{"compound": "CaSnO3", "space_group": "Imma, #74", "method": "rigid-ion Morse (force field)", "volume of the unit cell [Å³]": 250.0, "number of atoms in the cell": 20}
{"compound": "HgSe", "space_group": "Pmmn", "method": "Stillinger-Weber (force field)", "volume of the unit cell (12 atoms) [Å³]": 387.3}